We ran r2SCAN meta-GGA on monoclinic ordered ZnAl<sub>1.5</sub>In<sub>0.5</sub>SiN<sub>4</sub> (space group C2) and found that its mixing energy relative to ZnAl<sub>2</sub>SiN<sub>4</sub> and ZnIn<sub>2</sub>SiN<sub>4</sub> in the I-42m structure is 16.15 meV atom⁻¹.